r²SCAN+rVV10 run on GaGeSe3 (space group P-31m) finished: conduction-band effective mass = 0.13 m0
r²SCAN+U run on Sr₂VF₇ (space group #14) finished: conduction-band effective mass = 39.00 m0